| Compound | Symmetry | System | Functional | Remark | Result |
|---|---|---|---|---|---|
| alpha-quartz silicon dioxide | - | substitutional N impurity at the O site complexed with the H interstitial | HSE06 | shallow levels aren't counted | highest stable charge 1 e |
| GaN (gallium(III) nitride) | - | substitutional Li impurity at the Ga site complexed with a substitutional O impurity at the N site | HSE06 | shallow levels aren't counted | highest stable charge 1 e; lowest stable charge -1 e |
| cubic boron arsenide | F-43m | As-on-B antisite complexed with a substitutional Be impurity at the B site | HSE06 | shallow levels aren't counted | highest stable charge 1 e; lowest stable charge -1 e |
| 4H-silicon carbide | P63mc | substitutional Mg impurity at the Si site complexed with a Si-on-C antisite | HSE06 | Mg_Si–Si_C(+4) may not be converged; shallow levels aren't counted | highest stable charge 4 e |